Crystal & Symmetry & Case & Functional & Remark & Result & observed \\
\hline
ThGeTe$_4$ & Cmc2$_1$, #36 & - & hybrid DFT (HSE06) & - & calculated E$_g$^dir 1.14 eV & - \\
Nb6PdHg & Pm-3 & - & DFT (LDA) & - & E$_f$ -0.06 eV/atom & - \\
RuIrNiSi6 & Imm2 & (100) surface, 3.9 Å film & DFT-PBE & - & workfunction 4.76 eV & - \\
BeLi$_4$As$_2$ & R3m, #160 & - & hybrid DFT (HSE06) & - & calculated E$_g$^dir 1.96 eV & - \\
NbRuCo2 & P4/mmm & - & SevenNet-l3i5 (machine-learned potential) & - & lowest optical-branch frequency at the BZ center (negative for an imaginary mode) 66.75 cm^-1 & - \\
PtS & P42/mmc & +3% uniaxial strain along [001] & GW (G0W0@PBE) & - & calculated E$_g$ (direct) 0.977 eV & unstrained PtS (P42/mmc): optical gap = 0.8 eV (298 K) \\
AlB & P6$_3$/mmc, #194 & - & DFT (r2SCAN) & - & net transport spin polarization along the majority-spin direction 0.0 % & - \\
ZnBeS2 & I-42d & - & AFQMC on cohesion (with the RPA's size correction) & - & AFQMC atomization energy per atom 3.88 eV/atom; correlation fraction of the cohesive energy (E$_{coh}$^corr/E$_{coh}$) 32 % & - \\
Zr$_3$Ga$_2$N$_4$ & R$\bar{3}$m, #166 & - & DFT-PBE & - & V/N 12.7 Å3/atom & - \\
NiNa$_2$P$_2$ & Cmcm, #63 & - & hybrid DFT (HSE06) & - & calculated E$_g$^dir 1.24 eV & - \\
body-centered tetragonal In & - & - & DFT-PBE & - & ρλ perpendicular to the c-axis 7.332 10⁻¹⁶ Ω m²; bulk resistivity × MFP, c direction 7.869 10⁻¹⁶ Ω m² & - \\
orthorhombic MgCsH$_3$ & - & - & DFT (r2SCAN) & - & ρ 3.07 g cm⁻³; signed distance to the hull of all other phases (positive above) -4 meV/atom; E$_{coh}$ per atom 2.22 eV/atom & - \\
RbLaRu2O6 & R32 & - & DFT (r2SCAN) & - & E$_f$ -1.85 eV/atom & - \\
ordered K$_{0.7}$Na$_{0.3}$Cl & R$\bar{3}$m, #166 & - & DFT (r2SCAN) & without LO-TO splitting & highest optical phonon frequency at Γ 223 cm^-1 & - \\
PbP$_2$O$_6$ & C2, #5 & - & DFT (r2SCAN) & without LO-TO splitting & highest optical phonon frequency at Γ 1242 cm^-1 & - \\
Rb$_2$GeI$_2$Br$_2$ & Fmm2, #42 & gap: HSE06, wavelength: 589, thickness: 500 & r2SCAN+rVV10 with independent particles and HSE06's gap, where absorption reaches 1 per μm & - & photon energy at which the absorption coefficient reaches 1 μm⁻¹ 1.74 eV & - \\